Simulation summary

Formula	Symmetry	Method	Remark	Result
melt-quenched amorphous Zn0.4Ga0.24Si0.21Sn0.15O1.48	-	r2SCAN+rVV10	a learned potential made the glass	density 4.838 g/cc; E-modulus 88.729 GPa; mean cation coordination number 4.480; mean bond distance 1.913 angstrom; ΔE_f -2.035 eV per atom
TaW3	R-3m	PET-OMat-S (machine-learned potential)	-	atomic volume 16.6 Å^3/atom